Calculated properties

crystal & space group & functional & result \\
\hline
tetragonal BAlSb$_2$ & P-4m2, no. 115 & r²SCAN & volume of the unit cell 94.70 Å³; number of atoms in the cell 4 \\
tetragonal Sc$_2$ZrCo$_3$ intermetallic & P4/mmm, no. 123 & PBEsol & volume of the unit cell 90.05 Å³; number of formula units Z 1; volume per atom 15.01 Å³ \\
orthorhombic VWNi$_8$ intermetallic & Pmmm, no. 47 & PBEsol & unit cell volume 111.1 Å³; number of formula units Z 1; volume per atom 11.11 Å³ \\
hexagonal praseodymium nitride PrN & P6$_3$mc, no. 186 & r²SCAN & unit cell volume 82.76 Å³; number of formula units Z 2 \\
tetragonal LiSbSe$_2$ & P4/nmm, no. 129 & PBE+D3(BJ) & unit cell volume 184.0 Å³; number of atoms in the cell 8; volume per atom 23.00 Å³ \\
rhombohedral copper bismuth sulfide CuBiS$_2$ & R-3m, no. 166 & SevenNet-0 (machine-learned potential) & unit cell volume (hexagonal axes, Z = 3) 239.9 Å³; volume per atom 19.99 Å³ \\
monoclinic C$_{12}$H$_{14}$O$_4$Zn & Cc, no. 9 & r²SCAN+rVV10 & volume of the unit cell 1037 Å³; number of formula units Z 4 \\
monoclinic NaAlSi$_7$P$_2$ & P2$_1$/m, no. 11 & HSE06 & unit-cell volume (44 atoms) 894.5 Å³ \\
delafossite AgFeO$_2$ & R-3m, no. 166 & r²SCAN+U & conventional cell volume (hexagonal axes, 12 atoms) 149.8 Å³ \\
trigonal CsNaPH & P3m1, no. 156 & PBEsol & conventional cell volume 105.0 Å³; number of atoms in the cell 4 \\
rhombohedral lanthanum iridium arsenide LaIrAs$_2$ & R-3m, no. 166 & r²SCAN & volume of the unit cell (hexagonal axes) 247.4 Å³; number of formula units Z 3 \\
SrCaPtAu & F-43m & HISS+SOC & unit cell volume (16 atoms) 392.6 Å³ \\